Calculated properties

Within r2SCAN+rVV10 and r2SCAN, BaSeS2 (space group P-421m, tetragonal) is found to have a square of the largest thickness-shear coupling factor k of 1.2 %, a largest thin-film piezoelectric coefficient e_31,f of 0.30 C/m2 and a maximum piezoelectric energy-harvesting figure of merit (FOM) of 0.85 GPa.

ZrBaAs (space group P4/nmm, tetragonal) was studied in r2SCAN+rVV10 (remark: metallic, and in good metals electrons carry most of the heat), where its Pugh ratio (K/G) equals 1.83, its longitudinal sound velocity v_L equals 2.99 km/s, its transverse speed of sound equals 1.68 km/s, its average sound velocity equals 1.87 km/s, its Debye temperature θ_D equals 175 K and its minimum lattice contribution to the thermal conductivity equals 0.35 W/m-K.